DFT results

According to r2SCAN+rVV10, amorphous Hf62La30Ta8 oxide (remark: a learned potential made the glass) has a harmonic heat capacity at 100 K of 0.130 J/g·K, a harmonic heat capacity at 150 K of 0.187 J/g·K, a harmonic heat capacity at 200 K of 0.231 J/g·K, a harmonic heat capacity at 250 K of 0.263 J/g·K, a harmonic heat capacity at 300 K of 0.286 J/g·K and a harmonic heat capacity at 400 K of 0.315 J/g·K.
At the r2SCAN meta-GGA level, Fe60Ni20B20 metallic glass (remark: a learned potential made the glass) shows a harmonic heat capacity at 100 K of 0.236 J/g·K, a harmonic heat capacity at 150 K of 0.334 J/g·K, a harmonic heat capacity at 200 K of 0.393 J/g·K, a harmonic heat capacity at 250 K of 0.429 J/g·K, a harmonic heat capacity at 300 K of 0.453 J/g·K and a harmonic heat capacity at 400 K of 0.481 J/g·K.
According to r2SCAN+rVV10, amorphous 68ZnO·20WO3·12GeO2 (remark: a learned potential made the glass) has a harmonic heat capacity at 500 K of 0.490 J/g·K and a harmonic heat capacity at 600 K of 0.506 J/g·K.
At the r2SCAN+rVV10 level, a-Ge22Te39Se39 (remark: a learned potential made the glass) shows a harmonic heat capacity at 500 K of 0.254 J/g·K and a harmonic heat capacity at 600 K of 0.255 J/g·K.
At the r2SCAN+rVV10 level, amorphous In51Zn49 oxide (remark: a learned potential made the glass) shows a harmonic heat capacity at 500 K of 0.466 J/g·K and a harmonic heat capacity at 600 K of 0.478 J/g·K.
According to r2SCAN+rVV10, a-Ge50As17Te9Se24 (remark: a learned potential made the glass) has a harmonic heat capacity at 100 K of 0.216 J/g·K, a harmonic heat capacity at 150 K of 0.260 J/g·K, a harmonic heat capacity at 200 K of 0.281 J/g·K, a harmonic heat capacity at 250 K of 0.292 J/g·K, a harmonic heat capacity at 300 K of 0.298 J/g·K and a harmonic heat capacity at 400 K of 0.305 J/g·K.
According to r2SCAN+rVV10, amorphous Sn38Zn34Ga28 oxide (remark: a learned potential made the glass) has a harmonic heat capacity at 100 K of 0.187 J/g·K, a harmonic heat capacity at 150 K of 0.276 J/g·K, a harmonic heat capacity at 200 K of 0.344 J/g·K, a harmonic heat capacity at 250 K of 0.395 J/g·K, a harmonic heat capacity at 300 K of 0.432 J/g·K and a harmonic heat capacity at 400 K of 0.480 J/g·K.
According to r2SCAN+rVV10, a-Ga30Ge38Te32 (remark: a learned potential made the glass) has a harmonic heat capacity at 100 K of 0.197 J/g·K, a harmonic heat capacity at 150 K of 0.234 J/g·K, a harmonic heat capacity at 200 K of 0.252 J/g·K, a harmonic heat capacity at 250 K of 0.261 J/g·K, a harmonic heat capacity at 300 K of 0.266 J/g·K and a harmonic heat capacity at 400 K of 0.272 J/g·K.
According to r2SCAN+rVV10, amorphous 43.5Nb2O5·30.4La2O3·26.1HfO2 (remark: a learned potential made the glass) has a harmonic heat capacity at 500 K of 0.444 J/g·K and a harmonic heat capacity at 600 K of 0.458 J/g·K.
According to r2SCAN+rVV10, amorphous 90.5In2O3·9.5SiO2 (remark: a learned potential made the glass) has a harmonic heat capacity at 500 K of 0.423 J/g·K and a harmonic heat capacity at 600 K of 0.436 J/g·K.
At the r2SCAN+rVV10 level, amorphous 62.4SiO2·15.6B2O3·16.2ZnO·5.8CaO (remark: a learned potential made the glass) shows a harmonic heat capacity at 500 K of 0.927 J/g·K and a harmonic heat capacity at 600 K of 0.989 J/g·K.
According to r2SCAN+rVV10, amorphous Hf79Zr11Lu10 oxide (remark: a learned potential made the glass) has a harmonic heat capacity at 500 K of 0.330 J/g·K and a harmonic heat capacity at 600 K of 0.340 J/g·K.
According to r2SCAN+rVV10, amorphous 58.9Al2O3·28P2O5·13.1SiO2 (remark: a learned potential made the glass) has a harmonic heat capacity at 500 K of 0.983 J/g·K and a harmonic heat capacity at 600 K of 1.04 J/g·K.
At the r2SCAN+rVV10 level, a-Ge34As26Te9Se31 (remark: a learned potential made the glass) shows a harmonic heat capacity at 100 K of 0.215 J/g·K, a harmonic heat capacity at 150 K of 0.258 J/g·K, a harmonic heat capacity at 200 K of 0.278 J/g·K, a harmonic heat capacity at 250 K of 0.289 J/g·K, a harmonic heat capacity at 300 K of 0.296 J/g·K and a harmonic heat capacity at 400 K of 0.302 J/g·K.
At the r2SCAN+rVV10 level, amorphous 66.3SiO2·28.4GeO2·5.3Na2O (remark: a learned potential made the glass) shows a harmonic heat capacity at 100 K of 0.257 J/g·K, a harmonic heat capacity at 150 K of 0.388 J/g·K, a harmonic heat capacity at 200 K of 0.494 J/g·K, a harmonic heat capacity at 250 K of 0.581 J/g·K, a harmonic heat capacity at 300 K of 0.653 J/g·K and a harmonic heat capacity at 400 K of 0.761 J/g·K.
At the r2SCAN+rVV10 level, amorphous 81TiO2·19La2O3 (remark: a learned potential made the glass) shows a harmonic heat capacity at 500 K of 0.594 J/g·K and a harmonic heat capacity at 600 K of 0.614 J/g·K.